Compound; Space group; Theory; Onset of direct absorption at 10 per μm [eV]; Direct absorption at 589 nm [per μm]; Efficiency of an ideal solar cell 0.5 μm thick by direct absorption [%]
MgSnF6; Fm-3m; r2SCAN shifted to the HSE06 gap; 8.51; 0.00; 0.0